When NbO₄Ti (Pmn2₁, no. 31) is calculated with vdW-DF, the unit cell volume is 139.9 Å³, the number of formula units Z is 2 and the volume per atom is 11.66 Å³.

When BrCs₄H₃ (Pmmm, no. 47) is calculated with HSE06 hybrid DFT, the unit cell volume (8 atoms) is 308.5 Å³.

We ran r2SCAN meta-GGA on B₃C₃Mn₂₃ (R3m, no. 160) and found that its unit-cell volume (hexagonal axes) is 943.1 Å³, its number of formula units Z is 3 and its volume per atom is 10.84 Å³.

When Ca₂F₆Zn (P-3m1, no. 164) is calculated with PET-MAD-S 1.6 (machine-learned potential), the unit cell volume (Z = 1) is 104.4 Å³ and the volume per atom is 11.60 Å³.